First-principles data

Crystal	Space group	Theory	Surface band gap as a percentage of the bulk gap at the semi-local level [%]
rhombohedral Ga3AsTe3	R3m, no. 160	derived from a search for surface states (r2SCAN+rVV10)	100